First-principles data

formula & symmetry & system & functional & electronic specific heat coefficient [mJ/(mol K²)] \\
\hline
HfCoNiGa & Imm2 & - & PBEsol+DMFT & 13.000 \\
RuAl₅ & P4/mmm & - & PBEsol+DMFT & 4.206 \\
TiHfAu & P3̄m1 & on the lattice of TiNbAu & PBEsol+DMFT & 9.750 \\
Ru₇Ir & I4/mmm & on the lattice of Fe7Ir & PBEsol+DMFT & 29.880 \\